Simulation summary

We ran HSE on RhSrBaH5 (Imm2) (-2.4% uniaxial strain along [100]) and found that its longest distance from Rh to its first shell of neighbours is 1.814 Å and its mean transverse strain is 0.647 %.